Simulation summary

Formula, Symmetry, System, Method, Result
C₇H₆NNaO₃S₂, "P2₁2₁2₁, No. 19", "(012)-oriented surface, terminated by O (out of NaHOS) over H, H, H, NaHS (out of NaHOS) and HO", r2SCAN+rVV10, energy of occupied surface states above the valence band maximum 0.28 eV; bulk CBM minus lowest unoccupied surface-state energy 0.13 eV; mean of the two principal surface stresses (tension positive) 0.0 N/m
MnWO4, P2/c, "(110) surface, ending in O over O", r2SCAN+U, energy of occupied surface states above the valence band maximum 0.16 eV; mean of the two principal surface stresses (tension positive) 1.9 N/m
alpha-Al2O3, R-3c, "(01-12) surface, ending in O over Al", DFT-r2SCAN, energy of occupied surface states above the valence band maximum 0.71 eV; bulk CBM minus lowest unoccupied surface-state energy 1.50 eV; mean of the two principal surface stresses (tension positive) 0.7 N/m
Ba₃Cr₂WO₉, "P6₃/mmc, No. 194", "(101̄2)-oriented surface, terminated by a half-occupied layer of Ba over BaO₂", r2SCAN+U, energy of occupied surface states above the valence band maximum 0.24 eV; bulk CBM minus lowest unoccupied surface-state energy 0.57 eV; mean of the two principal surface stresses (tension positive) 0.4 N/m
CaV₂O₄, "Fddd, No. 70", "(001)-oriented surface, terminated by a half-occupied layer of Ca over 2 O", r2SCAN+U, energy of occupied surface states above the valence band maximum 0.20 eV; mean of the two principal surface stresses (tension positive) -0.9 N/m
pseudowollastonite-type strontium metagermanate, -, "(111̄)-oriented surface, terminated by O over GeO, O and 2 Sr", DFT-r2SCAN, energy of occupied surface states above the valence band maximum 0.74 eV; mean of the two principal surface stresses (tension positive) -0.1 N/m
Gd6MoO12, R-3, "(0001) surface, ending in 3 O over 3 O and 3 Gd", DFT-r2SCAN, energy of occupied surface states above the valence band maximum 0.21 eV; mean of the two principal surface stresses (tension positive) 1.5 N/m
CuIn₂AsTe₂, "I4̄m2, No. 119", "(100)-oriented surface, terminated by CuIn₂AsTe₂ over CuIn₂AsTe₂", r2SCAN+rVV10, energy of occupied surface states above the valence band maximum 0.34 eV; mean of the two principal surface stresses (tension positive) 0.4 N/m